Calculated properties

| crystal | space group | case | functional | mean hole mass by G0W0 [mₑ] | experimental value |
|---|---|---|---|---|---|
| SiC | P63 | start: r²SCAN, carriers: holes | G0W0@r2SCAN, with spin-orbit coupling where it matters, averaged at 300 K, over all directions | 1.07 | SiC (4H, P63mc): hole mass = 1 m_e (300 K) |